{"formula": "FeCoGa2", "sg": "P21", "xc": "DFT (LDA)", "remark": "another spin order may be lower", "magnetic moment [μB/formula unit]": 2.10}
{"formula": "UPdCu4", "sg": "F-43m", "xc": "DFT-r2SCAN", "net moment per formula unit [μB]": 0.00}
{"formula": "AlP₃Si", "sg": "Pnma", "xc": "r2SCAN+rVV10", "magnetic moment per formula unit [μB]": 0.00}
{"formula": "W2Re2SeTe7", "sg": "P3m1", "xc": "DFT-r2SCAN", "remark": "another spin order may be lower", "magnetic moment per formula unit [μB]": 1.98}
{"formula": "AuHgRbSnTe₄", "sg": "C2", "xc": "DFT-r2SCAN", "net moment [μB/formula unit]": 0.00}
{"formula": "C₄Nb₄Zr", "sg": "I4/m", "xc": "DFT-r2SCAN", "total magnetic moment [μB/formula unit]": 0.00}
{"formula": "FeGaNiO₄", "sg": "Imma", "xc": "DFT-r2SCAN", "magnetic moment [μB per formula unit]": 3.00}
{"formula": "BrHeLaO", "sg": "P4/nmm", "xc": "r2SCAN+rVV10", "net magnetic moment [μB per formula unit]": 0.00}